First-principles data

| crystal | space group | case | method | remark | result |
|---|---|---|---|---|---|
| TbHS | #187 | - | r²SCAN | - | E(VB) − E(VB−1) 1.30 eV |
| silver lead fluoride Ag₆PbF₁₂ | #148 | - | r²SCAN | - | minimum lead–fluorine bond distance d_min 2.09 Å; minimum silver–fluorine bond distance d_min 2.20 Å |
| Zr-Pd-Au compound Zr₂Pd₃Au₄ | #12 | - | r²SCAN | - | ΔEf -0.63 eV per atom |
| La-Rh-Sn compound La₅RhSn₂ | #55 | - | r²SCAN | - | density of states at the Fermi level with spin-orbit coupling 0.87 per eV per atom |
| Mg(0001) on top of NaInS₂(101̄4) | - | - | r2SCAN+rVV10 with HSE06 band edges | this method failed a lab check: a barrier's change between two metals on one substrate | n-type barrier height 0.256 eV; p-type barrier height 2.55 eV |
| zirconium antimonide Zr₅Sb₃ | #62 | - | r²SCAN | - | density of states at the Fermi level with spin-orbit coupling 0.57 per eV per atom |
| SrYAgTe3 | Cmcm | - | r2SCAN+rVV10 | - | cell volume per atom 30.6 Å3/atom |
| Ba2Ag5CmS6 | C2/m | - | r²SCAN | - | ε_5f − E_VBM (Cm, occupied states) -2.84 eV; number of 3p electrons per sulfur atom in filled states 5.0; band center ε_3p − E_VBM of occupied S states -2.61 eV |
| glassy (TiO₂)₀.₉₀₇(Al₂O₃)₀.₀₉₃ | - | - | r2SCAN+rVV10 | a learned potential made the glass; this method failed its lab check; its conductivities tend to be low | κ at room temperature in the Allen-Feldman model 1.26 W/(m K); thermal diffusivity a (T = 300 K) 0.477 mm²/s |
| Ba-Mg-La compound BaMg₃La₂ | #123 | - | r²SCAN | - | minimum optical phonon frequency ω_min at the Γ point (imaginary modes negative) 57.67 1/cm |
| Sc4RhInGa2 | R-3m | (11-20) surface, 11.8 Å film | PBEsol | - | work function φ 3.89 eV |
| titanium indium nitride Ti₃InN | #12 | (100) facet, thickness t = 8.9 Å | HSE06 | - | density of states N(E) averaged over approximately EF ± 0.2 eV 0.582 states/eV per atom |